{"compound": "triclinic Ba₂Cu(AsO₄)₂", "space_group": "P1̄", "method": "r2SCAN+U", "4p orbital population per As atom (occupied states)": 1.2, "centroid of the occupied As 4p PDOS (E_VBM = 0) [eV]": -4.47, "2p orbital population per O atom (occupied states)": 5.1, "centroid of the occupied O 2p PDOS (E_VBM = 0) [eV]": -2.27}
{"compound": "triclinic Y₅Co₂Ag₂", "space_group": "P1̄", "method": "r2SCAN", "net magnetization [μB per atom]": 0.00}
{"compound": "rhombohedral K₃Tl₃NiF₈", "space_group": "R3̄m", "method": "r2SCAN+U shifted to the HSE06 gap", "static refractive index n(0)": 1.67, "optical dielectric constant": 2.81, "589 nm refractive index": 1.71, "long-wavelength Δn": 0.031, "birefringence at 589 nm": 0.045, "V_d": 24}
{"compound": "argyrodite (Ag₈GeS₆)", "method": "r2SCAN", "shear modulus G [GPa]": 12, "Young's modulus [GPa]": 35}
{"compound": "HgZn3Se4", "space_group": "Pmn21", "system": "(120) surface", "method": "r2SCAN+rVV10", "surface formation energy [J/m²]": 0.42}
{"compound": "alpha-BiFeO₃", "method": "spin-polarised G0W0@r2SCAN", "E(lowest empty d) − E_CBM (G0W0, r2SCAN starting point) [eV]": 0.00}
{"compound": "Y16Ru5In14", "space_group": "P2/m", "method": "r2SCAN", "spontaneous magnetization [T]": 0.002, "spin polarization at the Fermi level [%]": 0.0}
{"compound": "WZrMo2S8", "space_group": "P-6m2", "method": "GFN1-xTB (tight binding)", "remark": "doubtful: it relaxed to a cell whose proportions differ from the given one's by over 8%", "mean atomic volume [A^3/atom]": 18.4}